Simulation summary

bcc Cs(111)/cubic AcH<sub>2</sub>(111) interface
functional: r2SCAN+rVV10
work of separation per unit area: 0.295 J/m^2
shortest film–substrate distance: 3.21 Å
ΔΦ (Cs relative to AcH<sub>2</sub>): -0.329 eV

Ir(001)/Ta<sub>3</sub>N<sub>5</sub>(011) interface
functional: r2SCAN+rVV10
remark: this method failed its lab check
interface separation energy: 2.37 J/m^2
W<sub>adh</sub> (upper limit 2 × metal surface energy): 2.37 J/m^2
contact angle θ: 109 deg

tetragonal Mo<sub>5</sub>Si<sub>3</sub>(110)/trigonal GaAsO<sub>4</sub>(01-12) interface
functional: r2SCAN+rVV10
remark: this method failed a lab check: work of separation
work of separation per unit area: 1.89 J/m^2

bilayer MnTe<sub>2</sub>
functional: r2SCAN+rVV10
remark: this method failed a lab check: work of separation
separation energy per unit area: 0.374 J/m^2

columbite CaNb<sub>2</sub>O<sub>6</sub>(100)/tetragonal AlGaAs<sub>2</sub>(112) [zincblende (110)] interface
functional: r2SCAN+rVV10
work of separation per unit area: 0.607 J/m^2
shortest film–substrate distance: 1.78 Å
interface dipole Δ: -2.53 eV

orthorhombic BaPdS<sub>2</sub>(010)/α-GaGeTe(0001) interface
functional: r2SCAN+rVV10
work of separation per unit area: 0.311 J/m^2
shortest film–substrate distance: 3.52 Å
interface dipole Δ: -0.678 eV

hexagonal NbAu<sub>2</sub>(11-20)/cubic Co<sub>2</sub>MnSi(110) interface
functional: r2SCAN+rVV10
work of separation per unit area: 3.99 J/m^2
shortest film–substrate distance: 2.62 Å
ΔΦ (NbAu<sub>2</sub> relative to Co<sub>2</sub>MnSi): 0.40 eV

tetragonal Sr<sub>3</sub>Ti<sub>2</sub>O<sub>7</sub>(001)/cubic InP(100) interface
functional: r2SCAN+rVV10
work of separation per unit area: 0.834 J/m^2
shortest film–substrate distance: 2.14 Å
interface dipole Δ: -2.94 eV

cubic CuI(110)/ferroelectric orthorhombic ZrO<sub>2</sub>(110) interface
functional: r2SCAN+rVV10
work of separation per unit area: 0.62 J/m^2
shortest film–substrate distance: 1.87 Å
interface dipole Δ: 1.23 eV

F-43m InSb(110) on Imma MgB7(011)
functional: r2SCAN+rVV10
work of separation per unit area: 1.45 J/m^2
shortest film–substrate distance: 2.28 Å
interface dipole Δ: -0.82 eV

CsCl-type NdHg(100)/monoclinic Ga<sub>2</sub>O<sub>3</sub>(100) interface
functional: r2SCAN+rVV10
remark: this method failed a lab check: work of separation
work of separation per unit area: 2.06 J/m^2

Pm-3m SrTiO3(100) on P-421m BaTe3(001)
functional: r2SCAN+rVV10
work of separation per unit area: 0.370 J/m^2
shortest film–substrate distance: 2.22 Å
interface dipole Δ: -1.89 eV

tetragonal K<sub>2</sub>PdCl<sub>4</sub>(001)/cubic MgTe<sub>2</sub>(100) interface
functional: r2SCAN+rVV10
work of separation per unit area: 0.20 J/m^2
shortest film–substrate distance: 3.50 Å
interface dipole Δ: -1.08 eV

cubic CdTe(100)/tetragonal HgCdTe<sub>2</sub>(001) [zincblende (100)] interface
functional: r2SCAN+rVV10
work of separation per unit interface area: 1.40 J/m^2
shortest cross-interface distance d<sub>min</sub>: 2.82 Å
interface dipole Δ: 0.06 eV

tetragonal WSi<sub>2</sub>(001)/tetragonal BaS<sub>3</sub>(001) interface
functional: r2SCAN+rVV10
remark: this method failed a lab check: work of separation
work of separation per unit area: 1.50 J/m^2

Co(0001)/4H-structured SiC(11−20) interface
functional: r2SCAN+rVV10
remark: this method failed its lab check
interface separation energy: 3.39 J/m^2
W<sub>adh</sub> (upper limit 2 × metal surface energy): 3.39 J/m^2
contact angle θ: 71 deg
expt.: Co on SiC: work of adhesion 1.696 J/m² (ceramic, 1803 K, liquid metal, hot-pressed SiC)

R-3m Y2C(0001) on Pnma GeSe(100)
functional: r2SCAN+rVV10
remark: this method failed a lab check: work of separation
work of separation per unit area: 2.08 J/m^2

Pt(001)/PtSi(011) interface
functional: r2SCAN+rVV10
remark: this method failed its lab check
interface separation energy: 4.05 J/m^2
W<sub>adh</sub> (upper limit 2 × metal surface energy): 4.05 J/m^2
contact angle θ: 52 deg

rhombohedral RbDyO<sub>2</sub>(0001)/tetragonal InGaSb<sub>2</sub>(112) [zincblende (110)] interface
functional: r2SCAN+rVV10
work of separation per unit area: 0.29 J/m^2
shortest film–substrate distance: 3.70 Å
interface dipole Δ: -2.37 eV

orthorhombic CaTiO<sub>3</sub>(100)/cubic InAs(110) interface
functional: r2SCAN+rVV10
work of separation per unit area: 0.420 J/m^2
shortest film–substrate distance: 2.20 Å
interface dipole Δ: -0.736 eV

cubic TaN(100)/cubic RhSi(100) interface
functional: r2SCAN+rVV10
work of separation per unit area: 2.37 J/m^2
shortest film–substrate distance: 2.52 Å
ΔΦ (TaN relative to RhSi): -1.45 eV

Pnma Cs2S(100) on Fm-3m CaO(100)
functional: r2SCAN+rVV10
work of separation per unit area: 0.245 J/m^2
shortest film–substrate distance: 3.06 Å
interface dipole Δ: -1.05 eV

hexagonal NbN(10-10)/wurtz-stannite Cu<sub>2</sub>ZnSiS<sub>4</sub>(010) interface
functional: r2SCAN+rVV10
remark: this method failed a lab check: work of separation
work of separation per unit area: 0.614 J/m^2

fcc Pt(111)/cubic LuRh<sub>2</sub>(111) interface
functional: r2SCAN+rVV10
work of separation per unit area: 5.56 J/m^2
shortest film–substrate distance: 2.61 Å
ΔΦ (Pt relative to LuRh<sub>2</sub>): 1.88 eV

Bi(0001)/ThO<sub>2</sub>(111) interface
functional: r2SCAN+rVV10
remark: this method failed a lab check: a work of adhesion's change between two substrates
interface separation energy: 0.36 J/m^2
W<sub>adh</sub> (upper limit 2 × metal surface energy): 0.36 J/m^2
contact angle θ: 82 deg

Sn(100)/baddeleyite-structured HfO<sub>2</sub>(111) interface
functional: r2SCAN+rVV10
remark: this method failed a lab check: a work of adhesion's change between two substrates
interface separation energy: 0.50 J/m^2
W<sub>adh</sub> (upper limit 2 × metal surface energy): 0.50 J/m^2
contact angle θ: 99 deg

tetragonal CdSnP<sub>2</sub>(110)/cubic GaAs(110) interface
functional: r2SCAN+rVV10
work of separation per unit area: 1.67 J/m^2
shortest film–substrate distance: 2.32 Å
interface dipole Δ: -0.00410 eV

I4/mcm Pt3Ge(101) on P42/mnm SnO2(101)
functional: r2SCAN+rVV10
remark: this method failed a lab check: work of separation
work of separation per unit area: 2.04 J/m^2

hexagonal YGa<sub>2</sub>(0001)/rhombohedral Bi<sub>3</sub>Se<sub>4</sub>(0001) interface
functional: r2SCAN+rVV10
work of separation per unit area: 2.48 J/m^2
shortest film–substrate distance: 2.87 Å
ΔΦ (YGa<sub>2</sub> relative to Bi<sub>3</sub>Se<sub>4</sub>): -1.49 eV

cubic ErNiSb(110)/orthorhombic MgB<sub>7</sub>(011) interface
functional: r2SCAN+rVV10
work of separation per unit area: 2.57 J/m^2
shortest film–substrate distance: 2.03 Å
interface dipole Δ: -1.25 eV

rhombohedral Bi<sub>2</sub>Te<sub>3</sub>(0001)/orthorhombic LaAsTe(001) interface
functional: r2SCAN+rVV10
work of separation per unit area: 0.582 J/m^2
shortest film–substrate distance: 3.47 Å
interface dipole Δ: 0.425 eV

fcc Cu(110)/cubic Tm<sub>2</sub>O<sub>3</sub>(110) interface
functional: r2SCAN+rVV10
remark: this method failed a lab check: work of separation
work of separation per unit area: 1.80 J/m^2